First-principles data

When β-molybdenum diboride is calculated with r2SCAN, the unscreened plasma frequency is 6.3 eV, the square root of the mean-square Fermi velocity is 0.67 ×10⁶ m/s, the spin-summed Fermi-level DOS is 0.30 per eV per atom, the Eliashberg coupling constant λ is 0.40, the electron–phonon transport coupling constant λtr is 0.44 and the λtr-weighted median phonon energy is 28 meV.
When InAl2GaP3As (Pm) is calculated with r²SCAN+D3(BJ) (remark: doubtful: it includes the strain energy of another functional's geometry), the formation enthalpy is -0.54 eV per atom.
When KTlIn2TeSe3 (C2/c) is calculated with r²SCAN+rVV10, the mass per unit volume is 5.36 g/cc, the energy relative to competing phases is 35 meV per atom and the cohesive energy is 3.20 eV per atom.
When Sr2SiTe2S2 (P21/m) is calculated with r²SCAN+rVV10, the energy above the convex hull is 0.0 meV per atom, the cohesive energy is 4.37 eV per atom, the mass per unit volume is 4.39 g/cc and the ΔEf with SOC is -1.527 eV per atom.
We ran HSE06 on BaCuZnGa (R3m) and found that its atomic volume is 24.3 Å3/atom.
When Zr3Bi2 (R-3m) is calculated with PBEsol, the atomic volume is 24.9 Å3/atom.
We ran r2SCAN on InAl3As2Sb2 (Pm) and found that its mass per unit volume is 4.474 g/cc, its mean NN distance is 2.538 Å, its cell length a is 6.981 Å, its unit-cell edge length b is 4.258 Å, its unit-cell edge length c is 7.356 Å and its angle between the a and c axes of the conventional cell is 90.16 °.
We ran r2SCAN on SrPtAs (P63/mmc) and found that its R at λ = 450 nm is 30 %, its R at λ = 550 nm is 55 %, its R at λ = 633 nm is 61 % and its R at λ = 650 nm is 61 %.
When p-type carriers in YCo3O6 (C2/m) is calculated with r²SCAN+U + spin-orbit coupling, the thermopower S with 1e+18 carriers/cm³ at 300 K is 757 μV/K, the thermopower S with 1e+19 carriers/cm³ at 300 K is 558 μV/K, the thermopower S with 1e+20 carriers/cm³ at 300 K is 360 μV/K and the thermopower S with 1e+21 carriers/cm³ at 300 K is 164 μV/K.
When an aluminum-for-iron substitution (site 1 of 4) in Fe7Co (P4/mmm) (1 of 28 replaced) is calculated with PBEsol+DMFT, the largest screened d-shell local moment in the paramagnetic phase is 1.802 μB and the instantaneous d-shell moment (maximum over sites) is 2.356 μB.
When MgTi2O5 (C2/c) is calculated with r2SCAN, the electron effective mass mn* (density of states) is 5.5 m₀, the effective density of states in the conduction band at 300 K is 3.2e+20 cm^-3, the CB1–CB2 separation is 0.00 eV, the mh* is 2.7 m₀, the valence band DOS mass is 4.8 m₀ and the VB effective density of states at 300 K is 2.6e+20 cm^-3.
When La2Rh2Cu (Immm) is calculated with r2SCAN, the calculated electronic band gap is 0.00 eV.